La17ScZn17GeSi18 (Pmm2), element: Sc / r2SCAN, harmonic, at constant volume / harmonic heat capacity at 298 K by r2SCAN 1258 J/(mol K)
tetragonal InCd2CuSe4 (I-42m, tetragonal) / r2SCAN, harmonic, at constant volume / harmonic heat capacity at 298 K by r2SCAN 192.0 J/(mol K)